First-principles data

| Crystal | Space group | Method | Result |
|---|---|---|---|
| YCoIrGe2 | I-4m2 | HISS | volume of the unit cell (Z = 2) 163.7 Å³ |
| hexagonal MgPd2Sb | No. 194 | DFT (r2SCAN) | volume of the unit cell (8 atoms) 143.4 Å³; volume per atom 17.93 Å³ |